Calculated properties

- W2CuLi2O8 (P-1): r2SCAN bulk modulus 91 GPa
- LaFClI (R3m): PET-MAD-S 1.6+D3(BJ) (machine-learned potential) bulk modulus 27 GPa
- C10H20CaN2O8S2 (P-1): r²SCAN+rVV10 bulk modulus 23 GPa
- MgBaTe2 (Pnma): r2SCAN bulk modulus 27 GPa
- RhFeSe2 (P-4m2): r²SCAN+rVV10 bulk modulus 42 GPa
- AlCo4Fe3 (R-3m): r2SCAN bulk modulus 206 GPa
- Au6Sb3TeSe2 (Cm): r2SCAN bulk modulus 64 GPa
- BaCoSe2O6 (Pnma): r²SCAN+U bulk modulus 56 GPa
- Y2Pt2O7 (Fd-3m): r2SCAN bulk modulus 212 GPa
- Na2SiTeO6 (R3): PBEsol bulk modulus 93 GPa
- B20 OsSi: r2SCAN bulk modulus 224 GPa
- MnCsP (P4/nmm): r²SCAN+rVV10 bulk modulus 25 GPa
- MoTi2C3 (Pnma): r2SCAN bulk modulus 285 GPa
- TlBrF (P4/mbm): r2SCAN bulk modulus 24 GPa
- CaAl2Cu4 (I4/mmm): PBEsol bulk modulus 103 GPa